DFT results

formula, symmetry, functional, result
KAsOF4, P21/c, r2SCAN, ⟨V_Bader⟩(K) 19.3 Å3; ⟨V_Bader⟩(As) 5.4 Å3; ⟨V_Bader⟩(O) 14.6 Å3; ⟨V_Bader⟩(F) 15.0 Å3
BaUTeO6, #163, r2SCAN, ⟨V_Bader⟩(Ba) 26.7 Å3; ⟨V_Bader⟩(U) 14.9 Å3; ⟨V_Bader⟩(Te) 14.3 Å3; ⟨V_Bader⟩(O) 17.4 Å3
Hf2Mn2Ga, #127, r2SCAN, ⟨V_Bader⟩(Hf) 15.8 Å3; ⟨V_Bader⟩(Mn) 17.0 Å3; ⟨V_Bader⟩(Ga) 20.3 Å3
AgAuAl, #63, r2SCAN, ⟨V_Bader⟩(Ag) 17.4 Å3; ⟨V_Bader⟩(Au) 25.4 Å3; ⟨V_Bader⟩(Al) 7.1 Å3